Compound  Symmetry  Case  Method  Remark  Result
cubic InCo4Mn  F-43m  -  r2SCAN  -  Mn local moment 3.78 μB; Co local moment 1.92 μB; In local moment -0.07 μB
hexagonal In2Pd4ZrHf  P-6m2  -  r2SCAN  -  abs(C_Q) for Zr 29.9 MHz; highest nuclear quadrupole resonance frequency of zirconium 8.97 MHz; main component V_zz of the EFG tensor at In 20.8 ×10²¹ V/m²; EFG asymmetry parameter η at the In site 0.00; abs(C_Q) for In 389 MHz; highest nuclear quadrupole resonance frequency of indium 64.8 MHz
rhombohedral AgCaTeBr  R-3m  -  r2SCAN+rVV10  -  E_f -1.3 eV per atom
Cs3KAu2P2  Pm  -  MS1  doubtful  CBM effective mass 0.48 m_0
orthorhombic SiS2  -  600 K  r2SCAN+rVV10  -  phonon thermal conductivity 5.5 W/(m K); isotopically pure lattice thermal conductivity 5.6 W/(m K); lattice thermal conductivity of a polycrystal with 100 nm grains 4.7 W/(m K); lattice thermal diffusivity 3.5 mm²/s; isochoric heat capacity per unit volume 1.60 MJ/(m³ K); anharmonic phonon linewidth as a percentage of phonon frequency (weighted by heat capacity) 4.6
orthorhombic Cr3Sr2Ge2  Pmma  -  PBE  -  calculated lowest unoccupied minus highest occupied band energy on the Brillouin-zone sampling grid (can exceed the band gap, 0 if smaller than 0.1 eV) 0.00 eV
Bi3GaTe6  Cmc21  -  r2SCAN+rVV10  -  a-axis hole mass m_h,a 0.19 m_0; hole effective mass along [001] 1.5 m_0; hole effective mass along [010] 2.3 m_0
orthorhombic NiErC2  Amm2  -  MACE-MPA-0 (machine-learned potential)  -  volume per atom 12 Å3/atom
Ba5Ca  Cmmm  -  r2SCAN  -  volume per atom 62 Å3/atom
tetragonal PtPdSe2  P-4m2  -  r2SCAN  -  N_4d(E_F) of Pd in states/(eV·Pd atom) 0.12; N_5d(E_F) of Pt in states/(eV·Pt atom) 0.13; N_4p(E_F) of Se in states/(eV·Se atom) 0.10
AgBiTeSe  P63mc  -  r2SCAN+rVV10 and r2SCAN  -  hole Fröhlich coupling constant 1.44; polaronic binding energy of a hole 24 meV; ⟨ħω_LO⟩ 16 meV
orthorhombic Mg4LaCa  Imm2  -  r2SCAN  -  imaginary part of the interband dielectric function at 3 eV 5.8; imaginary part of the interband dielectric function at 5 eV 4.1